{"compound": "orthorhombic strontium yttrium aluminum oxide SrYAl₃O₇", "space_group": "Cmm2, orthorhombic", "method": "r²SCAN + SOC", "valence spin splitting [meV]": 2, "conduction spin splitting [meV]": 0.00}
{"compound": "tetragonal barium tantalum oxide Ba₃Ta₂O₇", "space_group": "I4/mmm, tetragonal", "method": "r²SCAN", "share of the equilibrium shape on {001} [%]": 47}
{"compound": "tetragonal Mn(VO)₂(PO₄)₂·4H₂O", "space_group": "I4/m, tetragonal", "method": "r²SCAN+U", "field gradient Vzz (P) [×10²¹ V/m²]": 0.84, "field gradient's asymmetry (P)": 0.00}
{"compound": "rhombohedral ordered MgS₀.₂Te₀.₈", "space_group": "R3m, rhombohedral", "method": "PET-MAD-S 1.6 (machine-learned potential)", "bulk modulus [GPa]": 38}
{"compound": "rhombohedral ordered In₀.₅Ga₀.₅P", "space_group": "R3m, rhombohedral", "method": "AM05", "theoretical widest gap near the Fermi level [eV]": 0.690, "theoretical gap between filled and empty levels [eV]": 0.690, "lab value": "In0.5Ga0.5P (alloy, F-43m): band gap 1.9 eV (298 K, direct, random alloy (disordered Ga/In))"}
{"compound": "tetragonal ordered SrMg₀.₅Zn₀.₅", "space_group": "P4mm, tetragonal", "method": "PET-OMAD-S (machine-learned potential)", "elastic constant C44 [GPa]": 13.36, "Poisson's ratio (Hill average)": 0.239, "longitudinal speed of sound in a polycrystal [km/s]": 3.322, "transverse speed of sound in a polycrystal [km/s]": 1.946, "elastic Debye temperature [K]": 201.9}
{"compound": "orthorhombic holmium manganese oxide HoMnO₃", "space_group": "Pnma, orthorhombic", "method": "r²SCAN+U", "formation energy [eV per atom]": -3.08}
{"compound": "triclinic lutetium zirconium oxide Lu₂ZrO₅", "space_group": "P-1, triclinic", "system": "treated as non-magnetic", "method": "r²SCAN", "density [g/cm³]": 8.34, "cohesive energy [eV/atom]": 7.38}
{"compound": "tetragonal zinc beryllium oxide ZnBe₃O₄", "space_group": "I-42m, tetragonal", "system": "positive charge carriers (holes)", "method": "r²SCAN + SOC", "Seebeck coefficient at 900 K (doping 1e+18 per cm³) [μV/K]": 871, "Seebeck coefficient at 900 K (doping 1e+19 per cm³) [μV/K]": 672, "Seebeck coefficient at 900 K (doping 1e+20 per cm³) [μV/K]": 475, "Seebeck coefficient at 900 K (doping 1e+21 per cm³) [μV/K]": 283}
{"compound": "monoclinic potassium cerium mercury sulfide K₃Ce₂HgS₆", "space_group": "C2/m, monoclinic", "method": "r²SCAN+rVV10", "plasma frequency [eV]": 0.12, "rms Fermi velocity [×10⁵ m/s]": 0.10, "resistivity times mean free path [×10⁻¹⁶ Ω m²]": 380, "lowest plasma frequency [eV]": 0.02, "highest plasma frequency [eV]": 0.18, "resistivity times mean free path along best axis [×10⁻¹⁶ Ω m²]": 170}
{"compound": "orthorhombic holmium selenide Ho₂Se₃", "space_group": "Fddd, orthorhombic", "method": "r²SCAN+rVV10", "nearest neighbours (Ho–Se) [Å]": 2.82}
{"compound": "tetragonal ZnGaAl₆ intermetallic", "space_group": "P4/mmm, tetragonal", "method": "r²SCAN", "wavelength (dip in reflectance) [nm]": 740, "reflectance (dip in reflectance) [%]": 76}
{"compound": "FePd2Al3", "space_group": "P4/mmm", "system": "double counting: fixed, bands: r2scan, kelvin: 600", "method": "r²SCAN+DMFT at 600 K with a fixed double counting", "magnetic ions' share of the states at the poorer edge of the gap by DMFT, taken as 0 if there is no gap or a wide band sets it [%]": 0.00}
{"compound": "tetragonal Mo₂NiCo intermetallic", "space_group": "P4/mmm, tetragonal", "system": "constrained to the Mo₂RhCo lattice", "method": "WC", "density of states within about 0.2 eV of the Fermi level [states/eV per atom]": 0.885, "spin polarisation near the Fermi level [%]": 19.26, "largest spin moment on one atom [μB]": 0.568}
{"compound": "Ga5AlAs6", "space_group": "C222", "method": "PET-OMat-S (machine-learned potential)", "lowest optical phonon at the zone centre (negative if imaginary) [cm⁻¹]": 71.18, "mean lattice thermal conductivity at 300 K [W/(m K)]": 22.88, "mean lattice thermal conductivity at 300 K with a single isotope of each element [W/(m K)]": 23.19}
{"compound": "monoclinic AlLiSi₂O₆", "space_group": "C2/c, monoclinic", "system": "boron-on-silicon substitution, at the allowed chemical potentials that minimize its formation energy", "method": "r²SCAN with HSE06 band edges", "remark": "further charges may be stable", "formation energy with Fermi level at valence band top (charge +3) [eV]": 1.18, "formation energy with Fermi level at valence band top (charge +2) [eV]": 0.90, "formation energy with Fermi level at valence band top (charge +1) [eV]": 1.53, "formation energy with Fermi level at valence band top (charge 0) [eV]": 2.11, "formation energy with Fermi level at valence band top (charge -1) [eV]": 3.88}
{"compound": "monoclinic FeMnLaCaO₆", "space_group": "Pc, monoclinic", "method": "r²SCAN+U", "formation energy [eV per atom]": -2.72}
{"compound": "monoclinic Ge₃Mo₂O₁₂", "space_group": "C2/c, monoclinic", "method": "r²SCAN+rVV10", "formation energy [eV per atom]": -1.93}
{"compound": "monoclinic strontium titanium oxide Sr₂TiO₄", "space_group": "P2₁/c, monoclinic", "system": "at T = 300 K", "method": "r²SCAN", "median free path (heat carriers) [nm]": 15, "median speed (heat carriers) [km/s]": 2.7, "median lifetime (heat carriers) [ps]": 4.6}
{"compound": "trigonal lithium manganese fluoride LiMnF₃", "space_group": "P-3c1, trigonal", "method": "r²SCAN+U", "remark": "the magnetic order is undecided", "magnetic moment [μB per atom]": 0.00}
{"compound": "orthorhombic TiCrRu₅Ir intermetallic", "space_group": "Amm2, orthorhombic", "system": "pressure: 12 GPa", "method": "GGA-PBEsol", "theoretical band gap [eV]": 0.00}
{"compound": "tetragonal SrRuIrGa₂ intermetallic", "space_group": "I-4m2, tetragonal", "system": "(1 0 0) face, 8.5 Å slab", "method": "r²SCAN", "mean distance to the nearest neighbour [Å]": 2.603, "distance between the film's outermost nuclei [Å]": 6.944, "shortest distance between two atoms [Å]": 2.432}
{"compound": "monoclinic Sn₂Zn₂As₃N", "space_group": "C2, monoclinic", "system": "electron carriers", "method": "r²SCAN + SOC", "remark": "The undoped crystal's own electrons and holes change the coefficient by 10 μV/K or more up to 10¹⁸ per cm³ at 300 K, up to 10¹⁹ at 600 K and up to 10¹⁹ at 900 K, and the second set's often at heavier doping and lower temperature too. Those values hang on the gap, and on giving electrons and holes the same relaxation time. r2SCAN usually makes a gap too narrow. HSE06 gives these bands a gap of 0.27 eV", "Seebeck coefficient at 300 K (doping 1e+18 per cm³) [μV/K]": -79, "Seebeck coefficient at 300 K (doping 1e+19 per cm³) [μV/K]": -44}
{"compound": "monoclinic ScCsP₂S₇", "space_group": "C2, monoclinic", "method": "HSE", "theoretical least direct gap [eV]": 3.13, "theoretical band gap with spin-orbit coupling [eV]": 3.13}
{"compound": "orthorhombic ordered W₀.₇₅Mo₀.₂₅S₀.₅Se₁.₅", "space_group": "Pmm2, orthorhombic", "method": "vdW-DF-cx", "remark": "doubtful: it includes the strain energy of another functional's geometry", "formation energy [eV per atom]": -0.69}
{"compound": "monoclinic AgRbPS₃", "space_group": "C2/m, monoclinic", "method": "HSE", "theoretical least direct gap [eV]": 2.76, "theoretical band gap with spin-orbit coupling [eV]": 2.71}
{"compound": "bilayer with antimonene on top of ZrNBr", "method": "r²SCAN+rVV10 with HSE06 band edges", "remark": "this method failed a lab check: barrier for holes", "hole barrier from the lower sheet into the upper [eV]": -2.181}
{"compound": "BaYFe4O7", "space_group": "C2", "method": "r²SCAN+U", "energy above hull [meV/atom]": 48, "density [g/cm³]": 5.21}
{"compound": "BaMg4Cu", "space_group": "Pmma", "method": "r²SCAN", "remark": "metallic, and in good metals electrons carry most of the heat", "bulk over shear modulus": 1.75, "longitudinal sound speed [km/s]": 4.06, "transverse sound speed [km/s]": 2.31, "mean sound speed [km/s]": 2.57, "Debye temperature [K]": 257, "minimum lattice thermal conductivity [W/(m K)]": 0.55}
{"compound": "Fe4Ni15As", "space_group": "P4/mmm", "method": "r²SCAN", "site moments (As) [μB]": 0.06}
{"compound": "Cmcm ZrSi₂ (021) grown on I4₁/amd MoB (001)", "method": "r²SCAN+rVV10", "work of separation [J/m²]": 3.14, "shortest distance across [Å]": 1.89, "contact potential [eV]": 0.272}
{"compound": "(1 1 0)-oriented Zn₂SiO₄-II surface", "method": "r²SCAN", "surface ionization energy [eV]": 7.92}